{"formula": "MgPd6Cu2", "sg": "P42/mnm", "xc": "DFT-r2SCAN", "formation energy from the elements [eV/atom]": -0.25}
{"formula": "CoRh2Pt6", "sg": "Fmmm", "xc": "DFT-r2SCAN", "formation energy from the elements [eV/atom]": -0.08}